L11 CuNi; EAM (force field); unit cell volume (hexagonal axes): 67.95 Å³; number of atoms in the cell: 6; volume per atom: 11.33 Å³
Bi₂Y in Cmce, No. 64; PET-MAD-S 1.6 (machine-learned potential); cell volume: 731.3 Å³; number of atoms in the cell: 24
GeO₈Si₃ in C2, No. 5; DFT-PBEsol; volume of the unit cell: 349.1 Å³; number of atoms in the cell: 24; volume per atom: 14.55 Å³
CGe₃Si₂ in P3m1, No. 156; DFT-r2SCAN; unit cell volume (Z = 2): 218.4 Å³
Co₂H in Pn3̄m, No. 224; DFT-r2SCAN; volume of the unit cell: 49.20 Å³; number of formula units Z: 2; volume per atom: 8.200 Å³
AgLi₂PS₄ in I4̄2m, No. 121; DFT-PBEsol; cell volume V: 309.6 Å³; number of atoms in the cell: 16
B₂Be₂Y in I4/mmm, No. 139; DFT-r2SCAN; cell volume: 105.1 Å³; number of atoms in the cell: 10; volume per atom: 10.51 Å³
Al₂As₂Ca in R3̄m, No. 166; DFT-PBEsol; cell volume (hexagonal axes): 343.5 Å³; number of formula units Z: 3; volume per atom: 22.90 Å³